Compound  Symmetry  Method  Result
Na$_{2}$AuO$_{2}$  I4/mmm, No. 139  HSE06  maximum magnitude of the atomic-sphere moment μ(O) 0.35 μ_B; maximum magnitude of the atomic-sphere moment μ(Au) 0.25 μ_B
Sr$_{3}$CaMn$_{2}$FeO$_{10}$  I4mm, No. 107  HSE06  maximum magnitude of the atomic-sphere moment μ(Fe) 3.43 μ_B; maximum magnitude of the atomic-sphere moment μ(Mn) 2.64 μ_B
C$_{12}$H$_{12}$Br$_{2}$CuN$_{2}$O$_{3}$  P$\bar{1}$, No. 2  HSE06  maximum magnitude of the atomic-sphere moment μ(Cu) 0.71 μ_B
C$_{22}$H$_{19}$CuN$_{3}$O$_{5}$S  P1, No. 1  HSE06  maximum magnitude of the atomic-sphere moment μ(Cu) 0.71 μ_B